First-principles data

At the r2SCAN+U level, CaCu3Co4O12 (Im-3) shows a permittivity at 633 nm (ε1) of 12 and a permittivity at 633 nm (ε2) of 5.0. At the r2SCAN meta-GGA level, orthorhombic PtMo₅V₆ (Immm, orthorhombic) shows a permittivity at 633 nm (ε1) of -5.8 and a permittivity at 633 nm (ε2) of 30. At the r2SCAN meta-GGA level, orthorhombic Zn₂IrMgLa (Imm2, orthorhombic) shows a permittivity at 633 nm (ε1) of -7.5 and a permittivity at 633 nm (ε2) of 16. At the r2SCAN meta-GGA level, monoclinic Pt₂Nb₅Ta₄ (C2/m, monoclinic) shows a permittivity at 633 nm (ε1) of -9.2 and a permittivity at 633 nm (ε2) of 29. At the r2SCAN meta-GGA level, orthorhombic Au₃CuY₄ (Pmm2, orthorhombic) shows a permittivity at 633 nm (ε1) of -9.1 and a permittivity at 633 nm (ε2) of 13. At the r2SCAN meta-GGA level, orthorhombic NbHfAs₂Te₂ (Imm2, orthorhombic) shows a permittivity at 633 nm (ε1) of 13 and a permittivity at 633 nm (ε2) of 13. According to r2SCAN+U, orthorhombic NiTlO₃ (Pnma, orthorhombic) has a permittivity at 633 nm (ε1) of 2.9 and a permittivity at 633 nm (ε2) of 5.1. According to r2SCAN meta-GGA, Sr2PtAg2 (Cmcm) has a permittivity at 633 nm (ε1) of -3.7 and a permittivity at 633 nm (ε2) of 9.3. At the r2SCAN meta-GGA level, monoclinic Sn₄Ag₂Na₃ (C2/m, monoclinic) shows a permittivity at 633 nm (ε1) of 17 and a permittivity at 633 nm (ε2) of 23. According to r2SCAN meta-GGA, monoclinic GaZn₁₁Ca (C2/m, monoclinic) has a permittivity at 633 nm (ε1) of -23 and a permittivity at 633 nm (ε2) of 38. According to r2SCAN meta-GGA, tetragonal Ga₂Ru₂Y (I4/mmm, tetragonal) has a permittivity at 633 nm (ε1) of -1.7 and a permittivity at 633 nm (ε2) of 28. According to r2SCAN meta-GGA, ScMgPdPt (P4mm) has a permittivity at 633 nm (ε1) of -6.7 and a permittivity at 633 nm (ε2) of 12.